Computed values

According to r2SCAN meta-GGA, a UNi4Sn(110) slab (space group F-43m, no. 216) (half a plane of Ni termination above UNi2Sn) has a tensile surface stress averaged over directions of 2.8 N/m.
According to r2SCAN meta-GGA, Y5Al2Sb (space group I4/mcm, no. 140) has an energy of formation of -0.6 eV/atom.
At the r2SCAN meta-GGA level, magnesium orthotellurate (space group R-3, no. 148) shows a mean electron mass of 0.46 m_e.
At the r2SCAN meta-GGA level, YSc3Cu2 (space group Pmc2_1, no. 26) shows a net moment of 0.3 μB/atom.
At the PET-OMat-S (machine-learned potential) level, Ca6NiPd2In3 (space group Cmmm) (remark: doubtful: it relaxed to a cell whose proportions differ from the given one's by over 8%) shows an energy of formation of -0.4 eV/atom.
At the r2SCAN with HSE06 band edges level, a Mg vacancy defect in ordered Mg0.5Cd0.5SiAs2 (space group I-4, no. 82) (remark: further charges may be stable) shows a unpaired electrons (charge -1) of 1 and a unpaired electrons (charge -2) of 0.00.
According to r2SCAN+rVV10, TlHBr (space group Immm, no. 71) has a calculated band gap of 2.7 eV.
At the r2SCAN+U level, Cs2AgPuCl6 (space group Fm-3m, no. 225) shows an energy above hull of 0.0 meV/atom and a density of 4.29 g/cm³.